At the PBEsol level, KCuTe (space group P4/nmm, no. 129) shows a density ρ of 4.887 g/cc, a mean nearest-neighbour (NN) spacing of 2.916 Å, a lattice parameter along the a axis of 4.517 Å, a c-axis length of 7.669 Å and a ⟨d<sub>NN</sub>⟩ (Cu site, 4-fold coordination) of 2.688 Å. When NaH (Fm-3m) is measured, the cohesive energy is 91.8 kcal/mol (298 K). When NaH (rock-salt, Fm-3m) is measured, the density is 1.36 g/cm³. According to r2SCAN+rVV10, NaH (space group P63/mmc) has a density ρ of 1.23 g/cc and a cohesive energy of 1.99 eV atom⁻¹.